monoclinic C13H13OP (Pc, no. 7) by r2SCAN+rVV10 => elastic constant (C11) 32.5 GPa, elastic constant (C12) 8.9 GPa, elastic constant (C13) 6.8 GPa, elastic constant (C22) 20.5 GPa, elastic constant (C23) 10.0 GPa, elastic constant (C33) 14.8 GPa
tetragonal Fe2NiPt4Cu (P4mm, no. 99) by DFT (r2SCAN) => elastic constant (C11) 372 GPa, elastic constant (C12) 113 GPa, elastic constant (C13) 182 GPa, elastic constant (C33) 285 GPa, elastic constant (C44) 105 GPa, elastic constant (C66) 57.4 GPa
tetragonal ScMg2Zr (P4mm, no. 99) by DFT (r2SCAN) => elastic constant (C11) 119 GPa, elastic constant (C12) 12.8 GPa, elastic constant (C13) 41.0 GPa, elastic constant (C33) 78.2 GPa, elastic constant (C44) 64.5 GPa, elastic constant (C66) 21.1 GPa
monoclinic La4PtPSe2 (P2/m, no. 10) by r2SCAN+rVV10 => elastic constant (C11) 94.9 GPa, elastic constant (C12) 57.3 GPa, elastic constant (C13) 52.7 GPa, elastic constant (C22) 116 GPa, elastic constant (C23) 57.2 GPa, elastic constant (C33) 104 GPa
Sr8MgAg2 (C2/m) by DFT (r2SCAN) (remark: elastically unstable) => elastic constant (C46) 1.5 GPa
orthorhombic Y3RhIr2In2Sn (Amm2, no. 38) by DFT (r2SCAN) => elastic constant (C44) 25.8 GPa, elastic constant (C55) 55.2 GPa, elastic constant (C66) 55.3 GPa
monoclinic Ca2MnPtO6 (C2/m, no. 12) by r2SCAN+U => elastic constant (C11) 311 GPa, elastic constant (C12) 82.7 GPa, elastic constant (C13) 153 GPa, elastic constant (C22) 287 GPa, elastic constant (C23) 146 GPa, elastic constant (C33) 299 GPa
tetragonal ordered LaAu2In0.5Al1.5 (P-4m2, no. 115) by DFT (r2SCAN) => elastic constant (C11) 151 GPa, elastic constant (C12) 55.9 GPa, elastic constant (C13) 85.6 GPa, elastic constant (C33) 136 GPa, elastic constant (C44) 42.0 GPa, elastic constant (C66) 29.8 GPa
Mg3Ga5 (Cmcm) by DFT (r2SCAN) => elastic constant (C11) 83.5 GPa, elastic constant (C12) 44.6 GPa, elastic constant (C13) 27.6 GPa, elastic constant (C22) 116 GPa, elastic constant (C23) 46.6 GPa, elastic constant (C33) 82.9 GPa
orthorhombic La5P4Te (Immm, no. 71) by r2SCAN+rVV10 => elastic constant (C11) 133 GPa, elastic constant (C12) 24.4 GPa, elastic constant (C13) 68.6 GPa, elastic constant (C22) 171 GPa, elastic constant (C23) 24.3 GPa, elastic constant (C33) 132 GPa
monoclinic SrAg2SiSe2S2 (C2, no. 5) by DFT (r2SCAN) => elastic constant (C11) 66.7 GPa, elastic constant (C12) 42.0 GPa, elastic constant (C13) 23.0 GPa, elastic constant (C22) 100 GPa, elastic constant (C23) 37.6 GPa, elastic constant (C33) 56.4 GPa
tetragonal SmPt2Si2 (P4/nmm, no. 129) by DFT (r2SCAN) => elastic constant (C11) 250 GPa, elastic constant (C12) 89.8 GPa, elastic constant (C13) 141 GPa, elastic constant (C33) 247 GPa, elastic constant (C44) 75.1 GPa, elastic constant (C66) 19.1 GPa
Sc6Co5Cu (Immm) by DFT (r2SCAN) => elastic constant (C44) 60.4 GPa, elastic constant (C55) 64.0 GPa, elastic constant (C66) 59.9 GPa
triclinic C7H7N5O2S (P-1, no. 2) by r2SCAN+rVV10 => elastic constant (C45) 0.4 GPa, elastic constant (C46) -0.1 GPa, elastic constant (C56) -0.1 GPa
rhombohedral Y3ScS6 (R-3, no. 148) by DFT (r2SCAN) => elastic constant (C11) 113 GPa, elastic constant (C12) 48.4 GPa, elastic constant (C13) 57.7 GPa, elastic constant (C33) 97.4 GPa, elastic constant (C44) 26.8 GPa, elastic constant (C14) -2.8 GPa
monoclinic WF5 (C2/c, no. 15) by r2SCAN+U+rVV10 => elastic constant (C44) 12.1 GPa, elastic constant (C55) 23.5 GPa, elastic constant (C66) 12.7 GPa, elastic constant (C15) -8.6 GPa, elastic constant (C25) 1.7 GPa, elastic constant (C35) -24.3 GPa
cubic V6FeIr (Pm-3, no. 200) by DFT (r2SCAN) => elastic constant (C11) 428 GPa, elastic constant (C12) 115 GPa, elastic constant (C44) 91.9 GPa
orthorhombic Ca3Ag4Ge4 (Immm, no. 71) by DFT (r2SCAN) => elastic constant (C44) 40.3 GPa, elastic constant (C55) 32.6 GPa, elastic constant (C66) 44.3 GPa
orthorhombic Ca2Pd2Ag (Immm, no. 71) by DFT (r2SCAN) => elastic constant (C44) 18.1 GPa, elastic constant (C55) 21.3 GPa, elastic constant (C66) 35.8 GPa
cubic Hf3Ni (Pm-3n, no. 223) by DFT (r2SCAN) (remark: elastically unstable) => elastic constant (C11) 191 GPa, elastic constant (C12) 94.2 GPa, elastic constant (C44) -9.6 GPa
monoclinic BiMg2O4 (C2/m, no. 12) by DFT (r2SCAN) => elastic constant (C44) 63.6 GPa, elastic constant (C55) 54.5 GPa, elastic constant (C66) 51.1 GPa, elastic constant (C15) 12.0 GPa, elastic constant (C25) 1.8 GPa, elastic constant (C35) 10.9 GPa
monoclinic AgSnP2Se6 (C2, no. 5) by r2SCAN+rVV10 => elastic constant (C46) -0.4 GPa
BaLaZn2 (P4/mmm) by DFT (r2SCAN) => elastic constant (C11) 57.0 GPa, elastic constant (C12) 23.9 GPa, elastic constant (C13) 19.8 GPa, elastic constant (C33) 64.9 GPa, elastic constant (C44) 20.9 GPa, elastic constant (C66) 27.3 GPa
monoclinic CH4N5Cl (Cc, no. 9) by r2SCAN+rVV10 => elastic constant (C44) 7.5 GPa, elastic constant (C55) 10.3 GPa, elastic constant (C66) 4.3 GPa, elastic constant (C15) -7.7 GPa, elastic constant (C25) -4.1 GPa, elastic constant (C35) -9.5 GPa